Calculated properties

compound; space group; experimental value; functional; result
strontium vanadate fluorapatite (SVAP); -; refractive index 1.8576 (at 589 nm, middle principal value), refractive index 1.8416 (at 589 nm, least principal value); r2SCAN shifted to the HSE06 gap; "ordinary refractive index at 589 nm 1.89; refractive index at 589 nm for light polarized along c 1.88"
Cs2LiAlBi2; Ibam, no. 72; -; r2SCAN shifted to the HSE06 gap + spin-orbit coupling; "refractive index n along [100] at λ = 589 nm 3.42; n (E ∥ b, λ = 589 nm) 3.29; refractive index at 589 nm for light polarized along c 3.79"
K2RhCl2F4; I4/mmm, no. 139; -; r2SCAN shifted to the HSE06 gap; "ordinary refractive index at 589 nm 1.70; refractive index at 589 nm for light polarized along c 1.89"
Li2DyErS4; P2/m, no. 10; -; r2SCAN shifted to the HSE06 gap; "refractive index n at 589 nm for polarisation normal to (100) 2.36; n (E ∥ b, λ = 589 nm) 2.48; refractive index at 589 nm for light polarized along c 2.48"
Ba2Ag(BO3)2; C2/m; -; r2SCAN shifted to the HSE06 gap; "n (E ∥ b, λ = 589 nm) 6.10; index of refraction at 589 nm along a principal axis tilted 3° from a 1.80; n(589 nm) nearly ⊥ ab 1.99"
HgCd4Cl8; C2/m; -; r2SCAN+rVV10 shifted to the HSE06 gap; "refractive index at 589 nm for light polarized along c 1.97; refractive index n at 589 nm for polarisation normal to (100) 1.99; n (E ∥ b, λ = 589 nm) 2.02"
YIn3Se4; R-3m, no. 166; -; r2SCAN+rVV10 shifted to the HSE06 gap; "ordinary refractive index at 589 nm 3.65; refractive index at 589 nm for light polarized along c 2.92"
Rb3K2ReO6; C2/m, no. 12; -; r2SCAN shifted to the HSE06 gap; "n (E ∥ b, λ = 589 nm) 1.99; index of refraction at 589 nm along a principal axis tilted 4° from a 1.99; n(589 nm) nearly ⊥ ab 2.03"
Ba2H3At; P-3m1, no. 164; -; r2SCAN shifted to the HSE06 gap; "ordinary refractive index at 589 nm 2.21; refractive index at 589 nm for light polarized along c 2.18"
RbBiSnS3; P2_1/m, no. 11; -; r2SCAN shifted to the HSE06 gap + spin-orbit coupling; "index of refraction at 589 nm along a principal axis tilted 11° from a 3.10; index of refraction at 589 nm for light polarized 29° from the c-axis 3.23; n (E ∥ b, λ = 589 nm) 3.31"
Cs2PoF6; P-3m1, no. 164; -; r2SCAN shifted to the HSE06 gap; "ordinary refractive index at 589 nm 1.63; refractive index at 589 nm for light polarized along c 1.61"
Fr2CaH4; I4/mmm; -; r2SCAN shifted to the HSE06 gap; "ordinary refractive index at 589 nm 1.85; refractive index at 589 nm for light polarized along c 1.84"
Mn3V2Si3O12; P-1; -; r2SCAN+U shifted to the HSE06 gap; "index of refraction at 589 nm for light polarized 59° from the c-axis 1.87; n (λ = 589 nm, E at 21° to b) 1.88; index of refraction at 589 nm along a principal axis tilted 19° from a 1.89"
Na3SF; Pnma; -; r2SCAN shifted to the HSE06 gap; "refractive index n along [100] at λ = 589 nm 1.81; n (E ∥ b, λ = 589 nm) 1.80; refractive index at 589 nm for light polarized along c 1.80"
Sr3InAs3; Pnma, no. 62; -; r2SCAN+rVV10 shifted to the HSE06 gap; "refractive index n along [100] at λ = 589 nm 3.46; n (E ∥ b, λ = 589 nm) 3.27; refractive index at 589 nm for light polarized along c 3.49"
NaSbTe2; R-3m, no. 166; -; r2SCAN+rVV10 shifted to the HSE06 gap; "ordinary refractive index at 589 nm 6.11; refractive index at 589 nm for light polarized along c 4.30"
MgPtSc2O6; R-3, no. 148; -; r2SCAN shifted to the HSE06 gap; "ordinary refractive index at 589 nm 2.17; refractive index at 589 nm for light polarized along c 2.24"
ZnNiPt2O6; Cmmm, no. 65; -; r2SCAN+U shifted to the HSE06 gap; "refractive index n along [100] at λ = 589 nm 2.74; n (E ∥ b, λ = 589 nm) 2.85; refractive index at 589 nm for light polarized along c 2.90"
gadolinium oxyselenide (Gd2O2Se); P6_3/mmc, no. 194; -; r2SCAN shifted to the HSE06 gap; "ordinary refractive index at 589 nm 2.33; refractive index at 589 nm for light polarized along c 2.38"
LaSe2F; P-1, no. 2; -; r2SCAN shifted to the HSE06 gap; "index of refraction at 589 nm along a principal axis tilted 18° from a 2.40; n (λ = 589 nm, E at 24° to b) 2.69; index of refraction at 589 nm for light polarized 35° from the c-axis 2.92"
C13H8Cl2O; C2/c; -; r2SCAN+rVV10 shifted to the HSE06 gap; "refractive index at 589 nm for light polarized along c 1.61; n (E ∥ b, λ = 589 nm) 1.99; refractive index n at 589 nm for polarisation normal to (100) 2.15"
LiAgAt2; P3m1; -; r2SCAN shifted to the HSE06 gap + spin-orbit coupling; "ordinary refractive index at 589 nm 2.36; refractive index at 589 nm for light polarized along c 2.37"
CsMnICl6; C2, no. 5; -; r2SCAN+U+rVV10 shifted to the HSE06 gap; "index of refraction at 589 nm for light polarized 31° from the c-axis 1.73; n (E ∥ b, λ = 589 nm) 2.39; index of refraction at 589 nm along a principal axis tilted 45° from a 2.47"
Rb2MgMnH6; P-3m1, no. 164; -; r2SCAN shifted to the HSE06 gap; "ordinary refractive index at 589 nm 1.72; refractive index at 589 nm for light polarized along c 1.83"
C2H7MnO8P; P21/c; -; r2SCAN+U+rVV10 shifted to the HSE06 gap; "index of refraction at 589 nm along a principal axis tilted 29° from a 1.56; n (E ∥ b, λ = 589 nm) 1.67; index of refraction at 589 nm for light polarized 48° from the c-axis 1.70"
NaZnInCl4; P2_1/m, no. 11; -; r2SCAN+rVV10 shifted to the HSE06 gap; "n (E ∥ b, λ = 589 nm) 1.88; index of refraction at 589 nm along a principal axis tilted 5° from a 1.91; n(589 nm) nearly ⊥ ab 1.96"
Na2NiSi4O10; P-1; -; r2SCAN+U shifted to the HSE06 gap; "RI (λ = 589 nm, close to the ac-plane normal) 1.57; index of refraction at 589 nm along a principal axis tilted 12° from a 1.58; index of refraction at 589 nm for light polarized 26° from the c-axis 1.59"
C11H13N3O3; P-1, no. 2; -; r2SCAN+rVV10 shifted to the HSE06 gap; "index of refraction at 589 nm for light polarized 34° from the c-axis 1.67; n (λ = 589 nm, E at 29° to b) 1.70; index of refraction at 589 nm along a principal axis tilted 33° from a 1.87"
ScAm2TaO7; Imma, no. 74; -; r2SCAN shifted to the HSE06 gap; "refractive index n along [100] at λ = 589 nm 2.29; n (E ∥ b, λ = 589 nm) 2.19; refractive index at 589 nm for light polarized along c 2.24"
C11H11N5O4; P-1, no. 2; -; r2SCAN+rVV10 shifted to the HSE06 gap; "index of refraction at 589 nm along a principal axis tilted 40° from a 1.54; n (λ = 589 nm, E at 26° to b) 1.95; index of refraction at 589 nm for light polarized 36° from the c-axis 2.18"
Cu2CrS4; P-42m, no. 111; -; r2SCAN+rVV10 shifted to the HSE06 gap; "ordinary refractive index at 589 nm 4.27; refractive index at 589 nm for light polarized along c 3.13"
C12H10CoN8; P-1, no. 2; -; r2SCAN+rVV10 shifted to the HSE06 gap; "index of refraction at 589 nm for light polarized 45° from the c-axis 1.62; index of refraction at 589 nm along a principal axis tilted 40° from a 2.00; n (λ = 589 nm, E along another direction 45° from c) 2.36"